DFT results

## V5P2N (Pbam, No. 55)
DFT-r2SCAN results
rigidity modulus: 127 GPa
modulus of elasticity: 322 GPa
transverse contraction ratio: 0.27
ρ: 6.01 g/cc
bulk modulus B: 233 GPa
universal anisotropy factor A_U: 0.50

## In2Rh3O8 (C2/m, No. 12)
DFT-r2SCAN results
rigidity modulus: 48.3 GPa
modulus of elasticity: 132 GPa
transverse contraction ratio: 0.37
ρ: 7.16 g/cc
bulk modulus B: 169 GPa
universal anisotropy factor A_U: 0.58

## Sc3Pt2Ga4 (C2/m)
DFT-r2SCAN results
rigidity modulus: 65.3 GPa
modulus of elasticity: 166 GPa
transverse contraction ratio: 0.27
ρ: 8.61 g/cc
bulk modulus B: 120 GPa
universal anisotropy factor A_U: 0.31

## BaAuScSe3 (P21/m, No. 11)
r2SCAN+rVV10 results
rigidity modulus: 24.3 GPa
modulus of elasticity: 63.0 GPa
transverse contraction ratio: 0.30
ρ: 6.74 g/cc
bulk modulus B: 50.6 GPa
universal anisotropy factor A_U: 1.5

## Mn2GaCrO6 (P1)
r2SCAN+U results
rigidity modulus: 76.3 GPa
modulus of elasticity: 204 GPa
transverse contraction ratio: 0.33
ρ: 5.45 g/cc
bulk modulus B: 202 GPa
universal anisotropy factor A_U: 0.64

## NiPt6Ga2 (C2/m)
DFT-r2SCAN results
rigidity modulus: 48 GPa
modulus of elasticity: 133 GPa

## Rb2LiNbS4 (P-1)
r2SCAN+rVV10 results
rigidity modulus: 10.3 GPa
modulus of elasticity: 26.7 GPa
transverse contraction ratio: 0.29
ρ: 2.98 g/cc
bulk modulus B: 20.6 GPa
universal anisotropy factor A_U: 1.5

## NaTi2(PO4)3 (R-3c)
DFT-r2SCAN results
rigidity modulus: 61.4 GPa
modulus of elasticity: 157 GPa
transverse contraction ratio: 0.28
ρ: 2.93 g/cc
bulk modulus B: 114 GPa
universal anisotropy factor A_U: 0.27

## Ni9CuGa2 (P4/mmm, No. 123)
DFT-r2SCAN results
rigidity modulus: 85.9 GPa
modulus of elasticity: 226 GPa
transverse contraction ratio: 0.31
ρ: 9.23 g/cc
bulk modulus B: 203 GPa
universal anisotropy factor A_U: 1.2

## Cs3IO5 (Cmcm, No. 63)
DFT-r2SCAN results
rigidity modulus: 13.8 GPa
modulus of elasticity: 35.8 GPa
transverse contraction ratio: 0.30
ρ: 5.05 g/cc
bulk modulus B: 27.7 GPa
universal anisotropy factor A_U: 0.51

## C5H5AgO4 (P21)
r2SCAN+rVV10 results
rigidity modulus: 5.4 GPa
modulus of elasticity: 14.8 GPa
transverse contraction ratio: 0.36
ρ: 2.68 g/cc
bulk modulus B: 17.1 GPa
universal anisotropy factor A_U: 5.4

## MnP-type MoAs (Pnma, No. 62)
DFT-r2SCAN results
rigidity modulus: 87 GPa
modulus of elasticity: 224 GPa

## LaRh2B2 (Fddd, No. 70)
DFT-r2SCAN results
rigidity modulus: 50.1 GPa
modulus of elasticity: 137 GPa
transverse contraction ratio: 0.37
ρ: 8.06 g/cc
bulk modulus B: 171 GPa
universal anisotropy factor A_U: 1.0

## Sc31WAg32 (Im-3m, No. 229)
DFT-r2SCAN results
rigidity modulus: 29 GPa
modulus of elasticity: 79 GPa

## Y3RhIr2In3 (P-62m)
DFT-r2SCAN results
rigidity modulus: 37.9 GPa
modulus of elasticity: 102 GPa
transverse contraction ratio: 0.35
ρ: 9.59 g/cc
bulk modulus B: 115 GPa
universal anisotropy factor A_U: 0.36

## colquiriite-type LiCaGaF6
DFT-r2SCAN results
rigidity modulus: 35 GPa
modulus of elasticity: 90 GPa

## Sr2Au4ZnAl3 (P-4m2, No. 115)
DFT-r2SCAN results
rigidity modulus: 22.5 GPa
modulus of elasticity: 61.8 GPa
transverse contraction ratio: 0.37
ρ: 8.65 g/cc
bulk modulus B: 79.8 GPa
universal anisotropy factor A_U: 0.89

## AgScV2Te4 (P2/m, No. 10)
DFT-r2SCAN results
rigidity modulus: 30 GPa
modulus of elasticity: 77 GPa

## C18H26N2O20Yb2 (P-1)
r2SCAN+rVV10 results
rigidity modulus: 8.3 GPa
modulus of elasticity: 21.6 GPa
transverse contraction ratio: 0.30
ρ: 2.39 g/cc
bulk modulus B: 12.1 GPa
universal anisotropy factor A_U: 6.6

## Mn3B2 (Cmmm, No. 65)
DFT-r2SCAN results
rigidity modulus: 138 GPa
modulus of elasticity: 311 GPa

## Am (Fm-3m, No. 225)
DFT-r2SCAN results
rigidity modulus: 14.6 GPa
modulus of elasticity: 36.3 GPa
transverse contraction ratio: 0.24
ρ: 12 g/cc
bulk modulus B: 23.5 GPa
universal anisotropy factor A_U: 1.8
experiment: density 13.65 g/cm³ (β, cubic); Am (dhcp): bulk modulus 30 GPa (approximate, diamond anvil cell)

## Mn2TiO6 (C2/m)
r2SCAN+U results
rigidity modulus: 81 GPa
modulus of elasticity: 211 GPa

## TaW2 (I4/mmm, No. 139)
DFT-r2SCAN results
rigidity modulus: 128 GPa
modulus of elasticity: 334 GPa
transverse contraction ratio: 0.30
ρ: 18.4 g/cc
bulk modulus B: 280 GPa
universal anisotropy factor A_U: 0.04

## Ba2CaWO6 (Fm-3m, No. 225)
DFT-r2SCAN results
rigidity modulus: 71 GPa
modulus of elasticity: 179 GPa

## Zr5SiSb2 (I4/mcm, No. 140)
DFT-r2SCAN results
rigidity modulus: 64.5 GPa
modulus of elasticity: 165 GPa
transverse contraction ratio: 0.28
ρ: 7.20 g/cc
bulk modulus B: 122 GPa
universal anisotropy factor A_U: 0.31

## ScZrNiRu (Pmmm, No. 47)
DFT-r2SCAN results
rigidity modulus: 60.0 GPa
modulus of elasticity: 159 GPa
transverse contraction ratio: 0.33
ρ: 7.47 g/cc
bulk modulus B: 152 GPa
universal anisotropy factor A_U: 0.09

## Cu5Ti5Ta4NbO25 (Pnma, No. 62)
DFT-r2SCAN results
rigidity modulus: 24 GPa
modulus of elasticity: 68 GPa

## Ba5Bi3O (I4/mcm, No. 140)
DFT-r2SCAN results
rigidity modulus: 19 GPa
modulus of elasticity: 46 GPa

## Mn3FeP2 (Pmc21, No. 26)
DFT-r2SCAN results
rigidity modulus: 79.6 GPa
modulus of elasticity: 200 GPa
transverse contraction ratio: 0.26
ρ: 6.45 g/cc
bulk modulus B: 136 GPa
universal anisotropy factor A_U: 0.61

## Sc2CoZn (Fm-3m)
DFT-r2SCAN results
rigidity modulus: 50 GPa
modulus of elasticity: 126 GPa

## Tl2Cr3O12 (Pbcn, No. 60)
r2SCAN+U results
rigidity modulus: 19 GPa
modulus of elasticity: 50 GPa

## YIr2Al3 (P6/mmm, No. 191)
DFT-r2SCAN results
rigidity modulus: 84.2 GPa
modulus of elasticity: 214 GPa
transverse contraction ratio: 0.27
ρ: 8.99 g/cc
bulk modulus B: 152 GPa
universal anisotropy factor A_U: 0.12